First-principles data

PbS4Sr3 [Pmmm] by r²SCAN shifted to the HSE06 gap + spin-orbit coupling → static refractive index n(0) 2.45, ion-clamped dielectric constant 6.03, RI at 589 nm 2.82, long-wavelength birefringence 0.225, optical anisotropy Δn (589 nm) 0.698, direct optical absorption onset E_onset at 1 μm⁻¹ 2.24 eV